Calculated properties

BaHgSe2 in Pmc21, Hg on Se's site, site 2a at 0 0.23 0.62 by r²SCAN+rVV10 with HSE06 band edges => zero-phonon energy for hole capture at a centre of charge 0 0.98 eV, reorganisation energy λ for hole capture by a centre of charge 0 0.31 eV, avg. phonon energy (h⁺ capture at q = 0) 12 meV, lower limit on the Huang–Rhys factor for hole capture by a center of charge 0 25.7, classical barrier for nonradiative hole capture in charge state 0 0.36 eV, emission peak energy for radiative hole capture in charge state 0 0.67 eV
NaVO2F2 in P2_1, H_{i} center by r²SCAN with HSE06 band edges (remark: further charges may be stable) => zero-phonon energy for hole capture at a centre of charge 0 2.61 eV, reorganisation energy λ for hole capture by a centre of charge 0 1.07 eV, avg. phonon energy (h⁺ capture at q = 0) 75 meV, lower limit on the Huang–Rhys factor for hole capture by a center of charge 0 14.3, classical barrier for nonradiative hole capture in charge state 0 0.56 eV, emission peak energy for radiative hole capture in charge state 0 1.54 eV
AgZn3InS5 in P1, V_{Zn} center, 1a site at (0.5, 0.34, 0.01) by r²SCAN with HSE06 band edges (remark: further charges may be stable) => E_ZPL (electron capture, initial charge -1) 1.44 eV, reorganization energy for electron capture by the q = -1 defect 0.30 eV, average vibrational quantum for electron capture by a centre of charge -1 27 meV, lower-bound estimate of the Huang–Rhys parameter S for electron trapping in charge state -1 11.0, classical nonradiative multiphonon (NMP) barrier for electron capture in charge state -1 1.11 eV, peak emission energy E_em for electron capture at charge -1 (if radiative) 1.15 eV
Cd2(SO4)(OH)2 in C2/c, N on O's site, site 8f at 0.11 0.42 0.41 by r²SCAN with HSE06 band edges => zero-phonon energy for hole capture at a centre of charge -1 2.33 eV, reorganisation energy λ for hole capture by a centre of charge -1 1.13 eV, avg. phonon energy (h⁺ capture at q = -1) 59 meV, lower limit on the Huang–Rhys factor for hole capture by a center of charge -1 19.1, classical barrier for nonradiative hole capture in charge state -1 0.32 eV, emission peak energy for radiative hole capture in charge state -1 1.20 eV
pseudowollastonite-type BaGeO3 in C2/c, Sb_{Ge} center, 8f lattice site located at 0.12, 0.46, 0.25 by r²SCAN with HSE06 band edges => zero-phonon energy for hole capture at a centre of charge 0 2.93 eV, reorganisation energy λ for hole capture by a centre of charge 0 1.70 eV, avg. phonon energy (h⁺ capture at q = 0) 47 meV, lower limit on the Huang–Rhys factor for hole capture by a center of charge 0 36.6, emission peak energy for radiative hole capture in charge state 0 1.23 eV
1T-PtS2 in P-3m1, V_{S} center by r²SCAN+rVV10 with HSE06 band edges => zero-phonon energy for hole capture at a centre of charge -1 0.82 eV, reorganisation energy λ for hole capture by a centre of charge -1 0.15 eV, avg. phonon energy (h⁺ capture at q = -1) 30 meV, emission peak energy for radiative hole capture in charge state -1 0.67 eV
BaMgO2 in Cmcm, Li_{Mg} center by r²SCAN with HSE06 band edges (remark: further charges may be stable) => E_ZPL (electron capture, initial charge 0) 3.59 eV, reorganization energy for electron capture by the q = 0 defect 0.86 eV, average vibrational quantum for electron capture by a centre of charge 0 46 meV, lower-bound estimate of the Huang–Rhys parameter S for electron trapping in charge state 0 18.8, classical nonradiative multiphonon (NMP) barrier for electron capture in charge state 0 2.15 eV, peak emission energy E_em for electron capture at charge 0 (if radiative) 2.73 eV
TiGeO4 in P2_1/c, Pm_{Ti} center by r²SCAN with HSE06 band edges (remark: further charges may be stable) => E_ZPL (electron capture, initial charge 0) 2.70 eV, reorganization energy for electron capture by the q = 0 defect 1.17 eV, average vibrational quantum for electron capture by a centre of charge 0 65 meV, lower-bound estimate of the Huang–Rhys parameter S for electron trapping in charge state 0 18.0, classical nonradiative multiphonon (NMP) barrier for electron capture in charge state 0 0.50 eV, peak emission energy E_em for electron capture at charge 0 (if radiative) 1.52 eV
Ca2VO4Cl in Pbcm, v_{Ca} center, crystallographic site 4d, (x, y, z) = (0.36, 0.53, 0.25) by r²SCAN with HSE06 band edges => E_ZPL (electron capture, initial charge -1) 2.97 eV, reorganization energy for electron capture by the q = -1 defect 1.48 eV, average vibrational quantum for electron capture by a centre of charge -1 33 meV, lower-bound estimate of the Huang–Rhys parameter S for electron trapping in charge state -1 44.9, classical nonradiative multiphonon (NMP) barrier for electron capture in charge state -1 0.38 eV, peak emission energy E_em for electron capture at charge -1 (if radiative) 1.49 eV
zinc-blende GaP in F-43m, Ga on P's site by r²SCAN with HSE06 band edges => zero-phonon energy for hole capture at a centre of charge -2 1.40 eV, reorganisation energy λ for hole capture by a centre of charge -2 0.21 eV, avg. phonon energy (h⁺ capture at q = -2) 31 meV, lower limit on the Huang–Rhys factor for hole capture by a center of charge -2 6.8, classical barrier for nonradiative hole capture in charge state -2 1.66 eV, emission peak energy for radiative hole capture in charge state -2 1.19 eV
Y2MoO3(SeO3)3 in P-1, interstitial Mo by r²SCAN with HSE06 band edges => E_ZPL (electron capture, initial charge +3) 2.27 eV, reorganization energy for electron capture by the q = +3 defect 0.36 eV, average vibrational quantum for electron capture by a centre of charge +3 121 meV, classical nonradiative multiphonon (NMP) barrier for electron capture in charge state +3 2.55 eV, peak emission energy E_em for electron capture at charge +3 (if radiative) 1.91 eV
cubic AlP, Co_{Al} center by r²SCAN with HSE06 band edges => E_ZPL (electron capture, initial charge 0) 1.41 eV, reorganization energy for electron capture by the q = 0 defect 0.25 eV, average vibrational quantum for electron capture by a centre of charge 0 45 meV, lower-bound estimate of the Huang–Rhys parameter S for electron trapping in charge state 0 5.5, classical nonradiative multiphonon (NMP) barrier for electron capture in charge state 0 1.39 eV, peak emission energy E_em for electron capture at charge 0 (if radiative) 1.17 eV
MgCN2 in R-3m, Cu_{i} center by r²SCAN with HSE06 band edges => zero-phonon energy for hole capture at a centre of charge -1 3.45 eV, reorganisation energy λ for hole capture by a centre of charge -1 1.09 eV, avg. phonon energy (h⁺ capture at q = -1) 105 meV, lower limit on the Huang–Rhys factor for hole capture by a center of charge -1 10.4, classical barrier for nonradiative hole capture in charge state -1 1.27 eV, emission peak energy for radiative hole capture in charge state -1 2.35 eV
KSi2P3 in C2/c, V_{P} center, 8f lattice site located at 0.15, 0.32, 0.82 by r²SCAN with HSE06 band edges => E_ZPL (electron capture, initial charge +1) 0.94 eV, reorganization energy for electron capture by the q = +1 defect 0.35 eV, average vibrational quantum for electron capture by a centre of charge +1 30 meV, lower-bound estimate of the Huang–Rhys parameter S for electron trapping in charge state +1 11.6, classical nonradiative multiphonon (NMP) barrier for electron capture in charge state +1 0.25 eV, peak emission energy E_em for electron capture at charge +1 (if radiative) 0.59 eV
AgCuAl2Se4 in I-42m, Co on Cu's site by r²SCAN with HSE06 band edges (remark: further charges may be stable) => zero-phonon energy for hole capture at a centre of charge 0 0.96 eV, reorganisation energy λ for hole capture by a centre of charge 0 0.18 eV, avg. phonon energy (h⁺ capture at q = 0) 31 meV, lower limit on the Huang–Rhys factor for hole capture by a center of charge 0 5.7, classical barrier for nonradiative hole capture in charge state 0 0.87 eV, emission peak energy for radiative hole capture in charge state 0 0.78 eV
BaSr2F6 in I4/mmm, F vacancy, site 4d at 0 0.5 0.25 by r²SCAN with HSE06 band edges (remark: further charges may be stable) => zero-phonon energy for hole capture at a centre of charge 0 7.04 eV, avg. phonon energy (h⁺ capture at q = 0) 33 meV, emission peak energy for radiative hole capture in charge state 0 5.39 eV
cotunnite-type CaH2 in Pnma, Ag on Ca's site by r²SCAN with HSE06 band edges (remark: further charges may be stable) => E_ZPL (electron capture, initial charge +1) 2.28 eV, reorganization energy for electron capture by the q = +1 defect 1.44 eV, average vibrational quantum for electron capture by a centre of charge +1 98 meV, classical nonradiative multiphonon (NMP) barrier for electron capture in charge state +1 0.12 eV
CaSc2TiO6 in R3, La_{Ca} center by r²SCAN with HSE06 band edges (remark: further charges may be stable) => zero-phonon energy for hole capture at a centre of charge 0 4.18 eV, reorganisation energy λ for hole capture by a centre of charge 0 0.93 eV, avg. phonon energy (h⁺ capture at q = 0) 71 meV, lower limit on the Huang–Rhys factor for hole capture by a center of charge 0 13.2, classical barrier for nonradiative hole capture in charge state 0 2.83 eV, emission peak energy for radiative hole capture in charge state 0 3.25 eV
SrSnO3 in Imma, Sn_{Sr} center by r²SCAN with HSE06 band edges (remark: further charges may be stable; The perfect crystal gains by a distortion that a defect or a carrier set off in another calculation, so it is probably unstable at 0 K, and these numbers are for the undistorted form) => zero-phonon energy for hole capture at a centre of charge 0 2.19 eV, reorganisation energy λ for hole capture by a centre of charge 0 1.07 eV, avg. phonon energy (h⁺ capture at q = 0) 44 meV, lower limit on the Huang–Rhys factor for hole capture by a center of charge 0 24.4, classical barrier for nonradiative hole capture in charge state 0 0.30 eV, emission peak energy for radiative hole capture in charge state 0 1.13 eV
YAgTe2 in P-42_1m, Y_{Ag} center by r²SCAN+rVV10 with HSE06 band edges => zero-phonon energy for hole capture at a centre of charge +1 1.00 eV, reorganisation energy λ for hole capture by a centre of charge +1 0.25 eV, emission peak energy for radiative hole capture in charge state +1 0.74 eV, free-to-bound emission linewidth at room temperature (hole capture in charge state +1) 0.27 eV
Zn3Se2S in Cc, F_{Se} center, 4a site at (0.38, 0.25, 0.63) by r²SCAN with HSE06 band edges => zero-phonon energy for hole capture at a centre of charge -1 1.71 eV, reorganisation energy λ for hole capture by a centre of charge -1 0.68 eV, avg. phonon energy (h⁺ capture at q = -1) 23 meV, lower limit on the Huang–Rhys factor for hole capture by a center of charge -1 29.8, classical barrier for nonradiative hole capture in charge state -1 0.39 eV, emission peak energy for radiative hole capture in charge state -1 1.03 eV
InGa3N4 in P3m1, N_{Ga} center, 1b position, fractional coordinates 1/3, 2/3, 0.74 by r²SCAN with HSE06 band edges (remark: further charges may be stable) => zero-phonon energy for hole capture at a centre of charge 0 0.94 eV, reorganisation energy λ for hole capture by a centre of charge 0 0.74 eV, avg. phonon energy (h⁺ capture at q = 0) 64 meV, lower limit on the Huang–Rhys factor for hole capture by a center of charge 0 11.6, classical barrier for nonradiative hole capture in charge state 0 0.01 eV
Fr2ZrW3O12 in C2, Zr_{i} center by r²SCAN with HSE06 band edges => zero-phonon energy for hole capture at a centre of charge +3 2.99 eV, reorganisation energy λ for hole capture by a centre of charge +3 0.61 eV, avg. phonon energy (h⁺ capture at q = +3) 65 meV, lower limit on the Huang–Rhys factor for hole capture by a center of charge +3 9.4, classical barrier for nonradiative hole capture in charge state +3 2.31 eV, emission peak energy for radiative hole capture in charge state +3 2.38 eV
Cs3Pr2PmS6 in C2/m, Mn_{Pm} center by r²SCAN+rVV10 with HSE06 band edges => E_ZPL (electron capture, initial charge 0) 1.64 eV